pyrochlore Y2Ge2O7 (space group Fd-3m), temperature: 300, mass of: Y, mass: 30.0
functional: Boltzmann equation in the hybrid HSE06, with Y's mass set to 30
share of the lattice thermal conductivity that is tunnelling between modes at 300 K by the Boltzmann equation in HSE06, with one element's mass changed: 9.61 %
share of the heat-carrying phonons' scattering that is by four-phonon collisions at 300 K by the Boltzmann equation in HSE06, with one element's mass changed: 5.2 %
free path beyond which half of the heat is carried at 300 K by the Boltzmann equation in HSE06, with one element's mass changed: 36.1 nm
lattice thermal conductivity along a at 300 K by the Boltzmann equation in HSE06, with one element's mass changed: 7.72 W/(m K)
lattice thermal conductivity along b at 300 K by the Boltzmann equation in HSE06, with one element's mass changed: 7.72 W/(m K)
lattice thermal conductivity along c at 300 K by the Boltzmann equation in HSE06, with one element's mass changed: 7.72 W/(m K)